Simulation summary

With EAM (force field), we obtain for TiCuW2 (No. 160) a cell volume (hexagonal axes) of 197.6 Å³, a number of atoms in the cell of 12 and a volume per atom of 16.47 Å³.

With WC, we obtain for TiCo (No. 221) a cell volume (2 atoms) of 25.42 Å³.